We ran vdW-DF3-opt2 on CoP2 (space group No. 14) and found that its unit cell volume is 155.8 Å³, its number of atoms in the cell is 12 and its volume per atom is 12.98 Å³.
We ran PET-OMAD-S (machine-learned potential) on zinc blende SiGe and found that its unit cell volume is 169.6 Å³ and its number of formula units Z is 4.
When Hf2MoB6 (space group No. 191) is calculated with PBEsol, the unit cell volume is 84.06 Å³ and the number of atoms in the cell is 9.
When Cd3Se2Te (space group Pmm2) is calculated with Stillinger-Weber (force field), the unit cell volume (12 atoms) is 356.1 Å³.
When Pt8Pb (space group No. 139) is calculated with SG4, the unit cell volume (18 atoms) is 282.9 Å³ and the volume per atom is 15.71 Å³.
When Ta3AgAu (space group No. 107) is calculated with PBEsol (remark: doubtful: it relaxed to a cell whose proportions differ from the given one's by over 8%), the unit cell volume (Z = 2) is 171.8 Å³ and the volume per atom is 17.18 Å³.
We ran r²SCAN on YPd2 (space group No. 227) (remark: doubtful: two programs disagree under PBEsol) and found that its unit cell volume (24 atoms) is 448.8 Å³.
We ran r²SCAN on Mg2GePbP4 (space group No. 82) and found that its unit cell volume (16 atoms) is 386.1 Å³.
When AlIr2O6 (space group No. 150) is calculated with r²SCAN, the unit cell volume (Z = 3) is 266.5 Å³ and the volume per atom is 9.870 Å³.
We ran rev-vdW-DF2 on Ge2Sb4Se3Te5 (space group Cm) and found that its unit cell volume (28 atoms) is 817.5 Å³.
When Na2Cu(CO3)(PO4) (space group P21/m) is calculated with r²SCAN, the unit cell volume is 289.2 Å³ and the number of atoms in the cell is 24.
We ran SevenNet-0 (machine-learned potential) on RuCo2Si6 (space group No. 164) and found that its unit cell volume is 122.5 Å³, its number of formula units Z is 1 and its volume per atom is 13.61 Å³.